First-principles data

Q: What does r2SCAN+rVV10 give for KLiPbS2 (C2/m)?
A: The effective mass of electrons in the layer plane is 0.29 m0, the density of states effective mass for electrons is 0.39 m0, the effective density of states in the conduction band at 300 K is 6e+18 per cm³, the energy distance from the lowest conduction band to the next is 0.91 eV, the effective mass of holes is 2.4 m0 and the intralayer hole effective mass is 2.8 m0.

Q: What does r2SCAN+U+rVV10 give for In2CrCl2F2 (P-1)?
A: The effective mass of electrons in the layer plane is 0.81 m0, the density of states effective mass for electrons is 1.4 m0, the effective density of states in the conduction band at 300 K is 4.1e+19 per cm³, the gap to the next-higher conduction band in the same spin channel is 0.32 eV, the effective mass of holes is 16 m0 and the intralayer hole effective mass is 12 m0.

Q: What does r2SCAN+rVV10 give for Tl(H2)(SeH) (P21/c)?
A: The effective mass of electrons in the layer plane is 0.50 m0, the density of states effective mass for electrons is 1.9 m0, the effective density of states in the conduction band at 300 K is 6.5e+19 per cm³, the energy distance from the lowest conduction band to the next is 0.27 eV, the effective mass of holes is 1.8 m0 and the intralayer hole effective mass is 1.9 m0.

Q: What does r2SCAN+rVV10 give for NbVS4 (Pm)?
A: The effective mass of electrons in the layer plane is 3.4 m0, the density of states effective mass for electrons is 6.7 m0, the effective density of states in the conduction band at 300 K is 4.4e+20 per cm³, the gap to the next-higher conduction band in the same spin channel is 0.10 eV, the effective mass of holes is 3.0 m0 and the intralayer hole effective mass is 3.9 m0.

Task: estimate the r2SCAN+U+rVV10 result for Mn2Br3Cl (C2/m).
Answer: effective mass of electrons in the layer plane 1.2 m0, density of states effective mass for electrons 5.5 m0, effective density of states in the conduction band at 300 K 3.3e+20 per cm³, gap to the next-higher conduction band in the same spin channel 0.00 eV, effective mass of holes 1.9 m0 and intralayer hole effective mass 1.2 m0

Task: estimate the r2SCAN+rVV10 result for Cu3(SeO3)2I2 (C2/m).
Answer: effective mass of electrons in the layer plane 1.1 m0, density of states effective mass for electrons 1.5 m0, effective density of states in the conduction band at 300 K 4.6e+19 per cm³, gap to the next-higher conduction band in the same spin channel 0.03 eV, effective mass of holes 2.3 m0 and intralayer hole effective mass 1.9 m0

Task: estimate the r2SCAN+rVV10 result for AgBi2F12 (P-1).
Answer: effective mass of electrons in the layer plane 21 m0, density of states effective mass for electrons 14 m0, effective density of states in the conduction band at 300 K 1.4e+21 per cm³, gap to the next-higher conduction band in the same spin channel 0.79 eV, effective mass of holes 13 m0 and intralayer hole effective mass 9.1 m0

Q: What does r2SCAN+rVV10 give for NaCrP2Se6 (C2)?
A: The effective mass of electrons in the layer plane is 1.8 m0, the density of states effective mass for electrons is 1.9 m0, the effective density of states in the conduction band at 300 K is 6.4e+19 per cm³, the gap to the next-higher conduction band in the same spin channel is 0.44 eV, the exchange splitting between the conduction band minima of the two spin channels is 0.80 eV and the effective mass of holes is 1.9 m0.

Q: What does r2SCAN+rVV10 give for LiSbBr4 (P2/m)?
A: The effective mass of electrons in the layer plane is 0.42 m0, the density of states effective mass for electrons is 0.74 m0, the effective density of states in the conduction band at 300 K is 1.6e+19 per cm³, the energy distance from the lowest conduction band to the next is 0.86 eV, the effective mass of holes is 0.94 m0 and the intralayer hole effective mass is 0.85 m0.

Q: What does r2SCAN+rVV10 give for AgAsSe3F6 (C2/m)?
A: The effective mass of electrons in the layer plane is 1.7 m0, the density of states effective mass for electrons is 2.2 m0, the effective density of states in the conduction band at 300 K is 7.9e+19 per cm³, the energy distance from the lowest conduction band to the next is 0.11 eV, the effective mass of holes is 4.0 m0 and the intralayer hole effective mass is 3.1 m0.